Ta4RhIn in I422 was studied in hybrid DFT (HSE06), where its unit cell volume (12 atoms) equals 216.5 Å³ and its volume per atom equals 18.04 Å³. Within MACE-MPA-0 (machine-learned potential), ZrTeH2 in R3m is found to have a conventional cell volume (hexagonal axes) of 168.1 Å³, a number of formula units Z of 3 and a volume per atom of 14.01 Å³. Within DFT (r2SCAN), RbF4 in P1 is found to have a unit cell volume of 179.8 Å³, a number of formula units Z of 2 and a volume per atom of 17.98 Å³. Within DFT (r2SCAN), InPdNbHf3 in Pm is found to have a volume of the conventional unit cell (6 atoms) of 118.5 Å³. Within DFT (r2SCAN), Ni7Co12Li2 in P-3m1 is found to have a volume of the conventional unit cell of 225.5 Å³ and a number of formula units Z of 1. Cu3SbSe4 in P-43m was studied in DFT (PBEsol), where its unit cell volume (Z = 1) equals 177.6 Å³. Within PET-OMat-S (machine-learned potential), NbZr3C2N2 in P-6m2 is found to have a conventional cell volume of 97.32 Å³ and a number of formula units Z of 1. SiGe7 in Amm2 was studied in DFT (PBE), where its unit-cell volume equals 375.9 Å³ and its number of formula units Z equals 2. Within DFT (PBEsol), Ni4SrP2 in Cmmm is found to have a unit cell volume of 202.8 Å³, a number of atoms in the cell of 14 and a volume per atom of 14.48 Å³. Al2GaAs3 in I-4m2 was studied in PET-MAD-S 1.6 (machine-learned potential), where its conventional cell volume equals 274.8 Å³ and its number of atoms in the cell equals 12. MoZn3N4 in Pmc2_1 was studied in WC, where its unit cell volume equals 197.9 Å³, its number of formula units Z equals 2 and its volume per atom equals 12.37 Å³. Within r2SCAN+rVV10, Bi3AcS6 in P2_1/m is found to have a volume of the unit cell (Z = 2) of 508.4 Å³.